DFT results

Cd14SnSe16 (space group Cm), interstitial Cu by r2SCAN meta-GGA (remark: may include the filling of a band) => binding energy of one added Cu atom 0.12 eV